DFT results

1. CuAgAl2S2Te2 [C2], P1 order with 50% unlike pairs: AM05 (remark: doubtful: it includes the strain energy of another functional's geometry) ΔE relative to the P1 ordered structure (67% unlike pairs) 18.03 meV atom⁻¹